We ran PET-OMAD-S (machine-learned potential) on Cd2HgTe3 (space group Cmc21, no. 36) and found that its volume of the unit cell is 824.9 Å³, its number of formula units Z is 4 and its volume per atom is 34.37 Å³.